Simulation summary

Q: What does r2SCAN give for MgPtO3 (R3c)?
A: The lattice vibrational free energy at 50 K is 75 meV atom⁻¹, the lattice vibrational free energy at 100 K is 75 meV atom⁻¹, the lattice vibrational free energy at 200 K is 68 meV atom⁻¹, the lattice vibrational free energy at 298 K is 56 meV atom⁻¹, the lattice vibrational free energy at 600 K is -17 meV atom⁻¹ and the lattice vibrational free energy at 1000 K is -168 meV atom⁻¹.

Task: estimate the r2SCAN result for Fe8In (C2/m).
Answer: magnetic moment 2.4 μB per atom

Q: What does HSE06 give for SnSi2CGe2 (I-4m2)?
A: The lowest q = 0 optical phonon frequency ν_opt (minus sign if imaginary) is 61.40 cm-1.

Task: estimate the r2SCAN+rVV10 result for Ag2In2SiSe6 (Cc).
Answer: hole effective mass along [010] 0.74 m₀, valence-band hole effective mass at an angle of 3° to c 0.81 m₀ and effective mass of holes at 3° to the bc-plane normal 3.1 m₀

Q: What does HSE06 give for Co on Mg's site in MgZnSe2 (Pmn21)?
A: The (0/1-) CTL above the VBM is 2.88 eV and the (0/1-) CTL below the CBM is 0.10 eV.

Task: estimate the HSE06 result for C12H16OSi (P21).
Answer: calculated smallest direct gap 3.93 eV and calculated electronic band gap Eg with SOC included 3.93 eV

Q: What does LDA give for Ga3B2SbN3As3 (P31m) (at 4.5 gigapascals)?
A: The density of states N(E) averaged over approximately EF ± 0.4 eV is 0.205 states/eV per atom.

Task: estimate the AM05 result for Zn4Si (Im-3m).
Answer: density of states N(E) averaged over approximately EF ± 0.2 eV 0.276 states/eV per atom